r²SCAN+rVV10 predicts that C4H10Cl2CuN2O4 (space group C2/c) has an energy above hull (E_hull) of 123 meV per atom, an E_coh of 4.22 eV per atom and a density of 2.10 g/cc.